First-principles data

With OFR2, we obtain for monoclinic Ag₃CdGa₂Te₆ (Pm, no. 6) a volume per atom of 30.6 Å³ per atom.
Calculations on P63/mmc Co(0001) on Fm-3m BaF2(111) with r2SCAN+rVV10 (remark: this method failed a lab check: work of separation) yield a work per unit area to separate the interface into two free surfaces of 0.657 J/m².
With r2SCAN meta-GGA, we obtain for tetragonal Ca₂PdGa₃Al₄ (P-4m2, no. 115) an average partial charge on calcium by Bader partitioning of 1.38 e, an average partial charge on palladium by Bader partitioning of -1.86 e, an average partial charge on gallium by Bader partitioning of -1.86 e and an average partial charge on aluminum by Bader partitioning of 1.17 e.
Calculations on monoclinic Zn₃(BO₃)₂ with r2SCAN shifted to the HSE06 gap yield a photon energy hν at the 1 per micron onset of direct absorption of 5.44 eV, a computed absorption onset relative to the band gap of 0.65 eV, a photon energy hν at the 10 per micron onset of direct absorption of 6.71 eV, a direct optical absorption coefficient α at λ = 589 nm of 0.00 per μm and a photovoltaic efficiency limit of a 0.5 μm film from direct optical transitions of 0.0 %.